DFT results

According to DFT-r2SCAN, Tb2FeC4 in Ibam has a V_zz at the Fe nucleus of -7.64 ×10²¹ V/m² and an EFG asymmetry (Fe) of 0.29.
According to r2SCAN+rVV10, germanium arsenide (GeAs) in R-3m, rhombohedral has a V_zz at the Ge nucleus of -1.87 ×10²¹ V/m², an EFG asymmetry (Ge) of 0.00, a Ge quadrupolar coupling magnitude of 8.87 MHz, a highest pure quadrupole resonance frequency of germanium of 1.48 MHz, a V_zz at the As nucleus of -10.2 ×10²¹ V/m² and an EFG asymmetry (As) of 0.00.
According to DFT-r2SCAN, NiTaB2 in Pnma, orthorhombic has a V_zz at the Ta nucleus of -8.10 ×10²¹ V/m², an EFG asymmetry (Ta) of 0.56, a Ta quadrupolar coupling magnitude of 621 MHz, a highest pure quadrupole resonance frequency of tantalum of 129 MHz, a V_zz at the Ni nucleus of 2.46 ×10²¹ V/m² and an EFG asymmetry (Ni) of 0.90.
At the r2SCAN+U level, VTaTiO6 in P42nm, tetragonal shows a V_zz at the Ti nucleus of 1.41 ×10²¹ V/m², an EFG asymmetry (Ti) of 0.35, a Ti quadrupolar coupling magnitude of 8.42 MHz, a highest pure quadrupole resonance frequency of titanium of 1.78 MHz, a V_zz at the Ta nucleus of -11.2 ×10²¹ V/m² and an EFG asymmetry (Ta) of 0.92.
At the DFT-r2SCAN level, Ca3Rh3Zn in Cmcm shows a V_zz at the Zn nucleus of 8.92 ×10²¹ V/m², an EFG asymmetry (Zn) of 0.80, a Zn quadrupolar coupling magnitude of 26.3 MHz and a highest pure quadrupole resonance frequency of zinc of 7.19 MHz.
At the DFT-r2SCAN level, In2Sc6BO in Fm-3m, cubic shows a V_zz at the Sc nucleus of -6.31 ×10²¹ V/m², an EFG asymmetry (Sc) of 0.00, a Sc quadrupolar coupling magnitude of 33.6 MHz, a highest pure quadrupole resonance frequency of scandium of 7.19 MHz, a V_zz at the In nucleus of 0.00 ×10²¹ V/m² and a V_zz at the B nucleus of 0.00 ×10²¹ V/m².
At the DFT-r2SCAN level, Ga2Rh3Ti in P4/mmm, tetragonal shows a V_zz at the Ti nucleus of -0.01 ×10²¹ V/m², a V_zz at the Ga nucleus of -2.09 ×10²¹ V/m², an EFG asymmetry (Ga) of 0.00, a Ga quadrupolar coupling magnitude of 8.64 MHz and a highest pure quadrupole resonance frequency of gallium of 4.32 MHz.
At the DFT-r2SCAN level, Au4In2Sn in R-3m shows a V_zz at the In nucleus of -5.54 ×10²¹ V/m², an EFG asymmetry (In) of 0.00, an In quadrupolar coupling magnitude of 103 MHz, a highest pure quadrupole resonance frequency of indium of 17.2 MHz, a V_zz at the Sn nucleus of -6.86 ×10²¹ V/m² and an EFG asymmetry (Sn) of 0.00.
At the r2SCAN+rVV10 level, C10H12N2O3S in P-1, triclinic shows a V_zz at the S nucleus of -4.82 ×10²¹ V/m², an EFG asymmetry (S) of 0.45, a S quadrupolar coupling magnitude of 8.09 MHz and a highest pure quadrupole resonance frequency of sulfur of 4.18 MHz.
According to DFT-r2SCAN, ScZr2Ir in Immm has a V_zz at the Sc nucleus of -2.12 ×10²¹ V/m², an EFG asymmetry (Sc) of 0.77, a Sc quadrupolar coupling magnitude of 11.3 MHz, a highest pure quadrupole resonance frequency of scandium of 2.26 MHz, a V_zz at the Zr nucleus of 10.0 ×10²¹ V/m² and an EFG asymmetry (Zr) of 0.33.
According to r2SCAN+rVV10, Ba3SiBr2 in Immm has a V_zz at the Si nucleus of -1.41 ×10²¹ V/m², an EFG asymmetry (Si) of 0.73, a V_zz at the Br nucleus of 1.68 ×10²¹ V/m², an EFG asymmetry (Br) of 0.50, a Br quadrupolar coupling magnitude of 12.6 MHz and a highest pure quadrupole resonance frequency of bromine of 6.53 MHz.
According to DFT-r2SCAN, Ir3TaLa2 in R-3m, rhombohedral has a V_zz at the La nucleus of 9.48 ×10²¹ V/m², an EFG asymmetry (La) of 0.00, a La quadrupolar coupling magnitude of 47.2 MHz, a highest pure quadrupole resonance frequency of lanthanum of 10.1 MHz, a V_zz at the Ta nucleus of -27.4 ×10²¹ V/m² and an EFG asymmetry (Ta) of 0.00.
According to DFT-r2SCAN, GaRhNiLaAs in P4/nmm, tetragonal has a V_zz at the La nucleus of 4.26 ×10²¹ V/m², an EFG asymmetry (La) of 0.00, a La quadrupolar coupling magnitude of 21.2 MHz, a highest pure quadrupole resonance frequency of lanthanum of 4.55 MHz, a V_zz at the Ni nucleus of 1.60 ×10²¹ V/m² and an EFG asymmetry (Ni) of 0.00.
At the r2SCAN+rVV10 level, Sr4GeSe5 in I4, tetragonal shows a V_zz at the Sr nucleus of -0.98 ×10²¹ V/m², an EFG asymmetry (Sr) of 0.59, a Sr quadrupolar coupling magnitude of 7.22 MHz, a highest pure quadrupole resonance frequency of strontium of 1.17 MHz, a V_zz at the Ge nucleus of -11.7 ×10²¹ V/m² and an EFG asymmetry (Ge) of 0.00.
At the r2SCAN+rVV10 level, MnNiRb2S4 in Fddd, orthorhombic shows a V_zz at the Rb nucleus of 2.72 ×10²¹ V/m², an EFG asymmetry (Rb) of 0.48, a Rb quadrupolar coupling magnitude of 8.78 MHz, a highest pure quadrupole resonance frequency of rubidium of 4.56 MHz, a V_zz at the Ni nucleus of 1.40 ×10²¹ V/m² and an EFG asymmetry (Ni) of 0.66.
According to r2SCAN+U, ilmenite-type manganese metagermanate in R-3, rhombohedral has a V_zz at the Mn nucleus of 1.52 ×10²¹ V/m², an EFG asymmetry (Mn) of 0.00, a Mn quadrupolar coupling magnitude of 12.1 MHz, a highest pure quadrupole resonance frequency of manganese of 3.64 MHz, a V_zz at the Ge nucleus of 1.55 ×10²¹ V/m² and an EFG asymmetry (Ge) of 0.00.